Calculated properties

When CsNaZnS2 in C2/c is calculated with HSE06, the cell volume V is 534.2 Å³ and the number of atoms in the cell is 20.

We ran r2SCAN on Rb3KCu2P2 in Pm and found that its cell volume V is 227.8 Å³, its number of formula units Z is 1 and its volume per atom is 28.47 Å³.

We ran PBEsol on YInGa6N8 in C2/m and found that its cell volume V (Z = 2) is 339.5 Å³ and its volume per atom is 10.61 Å³.

We ran PET-OMat-S (machine-learned potential) on VMn3Sn2C2 in P3m1 and found that its cell volume V is 103.3 Å³ and its number of atoms in the cell is 8.

When L12 Ni3Fe in Pm-3m is calculated with LDA, the cell volume V (4 atoms) is 41.05 Å³ and the volume per atom is 10.26 Å³.

When Pb2LaNbO6 in C2/m is calculated with PBEsol, the cell volume V is 304.6 Å³ and the number of atoms in the cell is 20.

When SrCO3 in R3m is calculated with SevenNet-0 (machine-learned potential), the cell volume V (hexagonal axes, 15 atoms) is 201.6 Å³.

When Zr2HfWN4 in C2/m is calculated with PBEsol, the cell volume V (Z = 2) is 178.7 Å³ and the volume per atom is 11.17 Å³.

We ran PET-OMat-S (machine-learned potential) on HgCdSeTe in P4/mmm and found that its cell volume V is 106.5 Å³ and its number of formula units Z is 1.

We ran r2SCAN on BaZn3 in P4/mmm and found that its cell volume V (Z = 1) is 90.10 Å³ and its volume per atom is 22.52 Å³.

We ran r2SCAN on Rb2BiF5 in Pnma and found that its cell volume V (Z = 4) is 594.6 Å³.

We ran rigid-ion Morse (force field) on Sc2Ge2O7 in P21/c and found that its cell volume V is 274.0 Å³, its number of formula units Z is 2 and its volume per atom is 12.46 Å³.